At the r2SCAN+U level, triclinic Fe5Nb2O12 (P1) shows a unit cell volume (Z = 1) of 211.7 Å³.
At the SevenNet-0 (machine-learned potential) level, tetragonal Ga2Se2Te (I4_1md) shows a unit cell volume (Z = 4) of 610.1 Å³ and a volume per atom of 30.50 Å³.
According to r²SCAN, rhombohedral Cd4Tl3 (R-3m) has a unit cell volume (hexagonal axes, 21 atoms) of 550.8 Å³.
At the BEEF-vdW level, orthorhombic BeAg2SiTe4 (Fmm2) shows a unit cell volume of 941.5 Å³, a number of formula units Z of 4 and a volume per atom of 29.42 Å³.
At the PW91 level, tetragonal LiAgCl2 (P4/mmm) shows a unit cell volume (4 atoms) of 81.33 Å³.
At the GGA-PBEsol level, monoclinic Mg2CoZn2Cu (C2/m) shows a unit cell volume of 171.1 Å³ and a number of formula units Z of 2.
According to r2SCAN+rVV10, orthorhombic Ni(NH3)2Br2 (Imm2) has a unit cell volume of 245.5 Å³ and a number of formula units Z of 2.
At the WC level, HfWO4 (Pmmm) shows a unit cell volume (12 atoms) of 142.2 Å³.
According to GGA-PBE, orthorhombic gold sesquioxide (Fdd2) has a unit cell volume of 560.5 Å³ and a number of formula units Z of 8.
According to HSE12s, orthorhombic Ti2Ta2Mn (Fmmm) has a unit cell volume (Z = 4) of 320.8 Å³.
According to GGA-PBEsol, monoclinic CaHgAs (C2/m) has a unit cell volume (12 atoms) of 298.6 Å³.
At the GAM level, V16AlIn (C2/m) shows a unit cell volume of 508.5 Å³ and a number of formula units Z of 2.
At the r²SCAN level, tetragonal ScZrPt2In (P4_2/mnm) shows a unit cell volume of 385.0 Å³, a number of formula units Z of 4 and a volume per atom of 19.25 Å³.
According to TM, TaNbWRu3 (P4mm) has a unit cell volume (6 atoms) of 92.77 Å³ and a volume per atom of 15.46 Å³.
According to GGA-PBEsol, trigonal HfTa2O6 (P-3m1) has a unit cell volume (9 atoms) of 91.19 Å³.
At the r²SCAN level, orthorhombic HfTi2N2 (Immm) shows a unit cell volume (10 atoms) of 123.0 Å³ and a volume per atom of 12.30 Å³.